DFT results

compound & symmetry & case & method & coherence fraction κC/(κP + κC) at room temperature from r2SCAN BTE calculations with one element's mass modified [%] & Γ_4ph/Γ_total of heat-carrying phonons at room temperature (r2SCAN, BTE, mass of one element changed) [%] & mean free path Λ50 at which the normalized cumulative κ_lat reaches 0.5 (r²SCAN BTE, one element's mass modified, T = 300 K) [nm] & BTE-calculated LTC along the a axis at room temperature using r2SCAN with one element assigned a different mass [W/m·K] & b-axis lattice thermal conductivity at room temperature (BTE, r2SCAN) with the atomic mass of one element changed [W/m·K] & c-axis lattice thermal conductivity at room temperature from the Boltzmann transport equation in r2SCAN with the atomic mass of one element altered [W/m·K] \\
\hline
FrO₆TaU & P2₁ & temperature: 300, mass of: Fr, mass: 220.0 & Boltzmann equation in r²SCAN, with Fr's mass set to 220 & 43 & 13 & 4.4 & 1.44 & 1.47 & 1.37 \\
huntite-type Al₃B₄O₁₂Y & - & temperature: 300, mass of: Y, mass: 144.2 & Boltzmann equation in r²SCAN, with Y's mass set to 144.2 & 6 & 6 & 20.4 & 10.01 & 10.01 & 10.28 \\